First-principles data

| Crystal | Space group | Method | Volume of the unit cell [Å³] | Number of formula units Z |
|---|---|---|---|---|
| tetragonal AlLa2Y | #123 | OFR2 | 119.5 | 1 |
| Fe2MnGa | Fm-3m | DFT (PBEsol) | 176.3 | 4 |